First-principles data

compound & space group & system & functional & result \\
\hline
Mg3BN3 & P4/mmm & - & r²SCAN & hole mass (in the ab plane) 0.65 m_e \\
PtV3Ta2 & P6_3/mmc & - & r²SCAN & states at Fermi level with spin-orbit coupling 0.86 per eV per atom; cohesive energy with spin-orbit coupling 6.09 eV/atom \\
MgCo2O4 & Fd-3m & temperature: 300 & Boltzmann equation in r2SCAN+U+rVV10 & mean lattice thermal conductivity in r2SCAN+U with dispersion forces at 300 K 70.0 W/(m K); lattice thermal conductivity in its worst direction at 300 K by the Boltzmann equation in r2SCAN+U 70.02 W/(m K); ratio of the best direction's lattice thermal conductivity to the worst's at 300 K by the Boltzmann equation in r2SCAN+U 1.00; mean width of the phonons, as a share of their frequency, at 300 K by the Boltzmann equation in r2SCAN+U 0.40 %; share of the lattice thermal conductivity that is tunnelling between modes at 300 K by the Boltzmann equation in r2SCAN+U 2.00 % \\
Sr3CoInO6 & R-3c & - & r2SCAN+U & rms displacement at 298 K (O, c) 0.072 Å; rms displacement at 298 K (O, perpendicular to c) 0.078 Å \\